formula	space group	case	functional	calculated direct gap Eg,dir [eV]	ΔE vs. the undeformed cell [meV atom⁻¹]	shear stress component [GPa]
NbLa3O7	Cmcm	+2.4% shear, axes [001] and [100]	HSE	4.599	2.491	2.230